Computed values

Crystal & Symmetry & Functional & Remark & Result \\
\hline
tetragonal Al5Co4Mn & P4/mmm & AM05 & other calculations of this phase find no net moment & net moment per formula unit 1.79 μB \\
rhombohedral monocalcium aluminate & R3m & r2SCAN & - & total magnetic moment per formula unit 0.00 μB \\
orthorhombic UO2(OH)2·H2O & Pnc2 & r²SCAN+rVV10 & - & magnetic moment 0.00 μB/formula unit \\
tetragonal silica & I4/mcm & HSE06 & - & net moment 0.00 μB per formula unit \\
tetragonal Ni2CrMg5O8 & P4/mmm & OFR2 & another spin order may be lower & total spin moment 7.05 μB/formula unit \\
hexagonal Pt3Ir3Na2B4 & P6/mmm & r2SCAN & - & magnetic moment 0.00 μB per formula unit \\
orthorhombic ZnCu2SiTe4 & Pmn21 & r2SCAN & - & net magnetic moment 0.00 μB per formula unit \\
CoNiIn2 & P4/mmm & r2SCAN & another spin order may be lower & magnetic moment 1.25 μB per formula unit \\
Ti(SeO3)2 & P-3 & r2SCAN & - & magnetic moment 0.00 μB per formula unit \\
tetragonal MnRuSr2O6 & P4/mbm & HSE06 & another spin order may be lower & net magnetic moment per formula unit 6.32 μB \\
Cr3Si-type HgZr3 & - & r2SCAN & - & magnetic moment per formula unit 0.00 μB \\
FeRhNi2 & Pmm2 & LDA & another spin order may be lower & magnetic moment 4.53 μB per formula unit \\
Lu2Ni2Al & Immm & r2SCAN & - & net magnetic moment 0.00 μB/formula unit \\
orthorhombic VCrMgO4 & Imma & r2SCAN & - & total magnetic moment 1.00 μB/formula unit \\
HfTeS & C2/m & r²SCAN+rVV10 & - & total spin moment 0.00 μB per formula unit \\
Nd3Co13B2 & P6/mmm & r2SCAN & 4f moments left out; the magnetic order is undecided & total spin moment 17.17 μB per formula unit \\
orthorhombic Pt4RhFe & Amm2 & LDA & another spin order may be lower & total spin moment per formula unit 4.42 μB \\
monoclinic In31BiTe32S16 & Cm & HSEsol & - & net moment 0.00 μB/formula unit \\
rhombohedral PdMg5O4 & R-3m & PBE & - & magnetic moment 0.00 μB per formula unit \\
monoclinic Cu2Ge3O8 & C2/m & r²SCAN+D3(BJ) & not the ground state & net magnetic moment 2.00 μB per formula unit \\
tetragonal Pd3Pt3Fe2 & P4mm & PW91 & another spin order may be lower & total spin moment per formula unit 8.32 μB \\
monoclinic K4(CO3)2·3H2O & C2/c & r2SCAN & - & net magnetic moment 0.00 μB per formula unit \\
monoclinic TaBa2Li3N4 & C2/c & r²SCANh & - & magnetic moment per formula unit 0.00 μB \\
monoclinic Mo2VS4 & C2/m & WC & other calculations of this phase find no net moment & total magnetic moment 2.26 μB per formula unit \\
rhombohedral ZrMgN2 & R-3m & r2SCAN & - & magnetic moment 0.00 μB per formula unit \\
L12-ordered AuFe3 & - & r2SCAN & - & net moment 8.78 μB per formula unit \\
monoclinic Co3KTe3 & C2/m & r²SCAN+rVV10 & - & magnetic moment 0.00 μB/formula unit \\
monoclinic HgKB2CN & Cm & r²SCAN+rVV10 & the magnetic order is undecided & net magnetic moment 0.23 μB/formula unit \\
hexagonal BiTi & P63/mmc & r2SCAN & - & total magnetic moment per formula unit 0.00 μB \\
Ta13C12Sb2 & P-3m1 & r2SCAN & - & net magnetic moment 0.00 μB per formula unit \\
orthorhombic Ni2Lu2O7 & Imma & r²SCAN+U & - & net moment 0.00 μB/formula unit \\
triclinic Co3Rh2Pt & P1 & r2SCAN & another spin order may be lower & total spin moment per formula unit 8.38 μB \\